First-principles data

Formula & Symmetry & Functional & Result \\
\hline
Co$_4$TmBaO$_7$ & P1 & r2SCAN+U & total magnetic moment without the 4f contribution 0.00 μB per formula unit \\
Br1 Cu1 Er1 O6 Te2 & P21/c & r2SCAN+U & total magnetic moment without the 4f contribution 0.00 μB per formula unit \\
SnCoTm & Pnma & r2SCAN & total magnetic moment without the 4f contribution 0.00 μB per formula unit \\
Pr2Rh3Ge5 & Ibam & r2SCAN & total magnetic moment without the 4f contribution 0.00 μB per formula unit \\
Er7Au2Te2 & C2/m & r2SCAN & total magnetic moment without the 4f contribution 1 μB per formula unit; magnetisation excluding the 4f contribution 0.039 T; P(E$_F$) in % without 4f magnetic moments 9 \\
ErMn2O5 & Pbam, no. 55 & r2SCAN+U & total magnetic moment without the 4f contribution 0.00 μB per formula unit \\
CoTbGe & Pnma & r2SCAN & total magnetic moment without the 4f contribution 0.00 μB per formula unit \\
UTbCa$_2$O$_6$ & R3 & r2SCAN+U & total magnetic moment without the 4f contribution 1 μB per formula unit; magnetisation excluding the 4f contribution 0.079 T \\